Simulation summary

DFT (r2SCAN) gives magnesium cobalt sulfide (MgCo2S4) (Fd-3m, no. 227) a shear modulus μ of 46.8 GPa, an elastic modulus of 122 GPa, a negative ratio of transverse to axial strain of 0.31, a density ρ of 3.87 g/cm3, a hydrostatic bulk modulus of 107 GPa and an A^U of 0.66. r2SCAN+rVV10 with HSE06 band edges gives Zr on Sc's site in Rb2TbScTe4 (P2/m) (in the growth that favours it most) a defect formation energy at mid-gap of 0.03 eV. r2SCAN+rVV10 predicts that CrMo2Se2S4 (R3m, no. 160) has a hole effective mass mh* in the (001) plane of 0.81 m_0 and a hole eff. mass (c direction) of 1.4 m_0. DFT (r2SCAN) gives Zr4Nb4Sn3Ge (Amm2, no. 38) a mean interatomic distance between germanium and its 9 nearest neighbouring atoms of 2.867 angstrom. DFT-PBEsol gives CaAuNiGe2 (I-4m2, no. 119) (remark: without LO-TO splitting) a highest-frequency Γ mode without LO–TO splitting of 242 cm⁻¹. DFT (r2SCAN) predicts that Zn substituting for Ga in TiPt2Ga (Pmmn) (1 in 8) has a substitutional energy of 0.00 eV. r2SCAN+rVV10 gives BaTb2S4 (Pnma, no. 62) (600 K) a median phonon group velocity (heat-carrying modes, minimum-κ direction) of 1.6 km/s and a median relaxation time of heat-carrying phonons along the lowest-κ direction of 11 ps. hybrid DFT (HSE06) predicts that an In-on-Cd substitution in ordered Cd0.25Zn0.75Se (P-4m2, no. 115) has a (+1/0) defect level above the top of the valence band of 2.09 eV and a (+1/0) defect level below the bottom of the conduction band of 0.02 eV.